Calculated properties

Task: estimate the rev-vdW-DF2 result for V₄SeS₇ [R3m] (remark: doubtful: it includes the strain energy of another functional's geometry).
Answer: mixing enthalpy with respect to R3̄m VSe₂ and R3̄m VS₂ 5.250 meV/atom